DFT results

Calculations on LaBiTc2O10 (P1, no. 1) with r2SCANh yield a unit-cell volume (28 atoms) of 441.3 Å³. Calculations on Fe4SnGe7 (Amm2, no. 38) with PBEsol yield a unit-cell volume of 344.4 Å³ and a number of formula units Z of 2.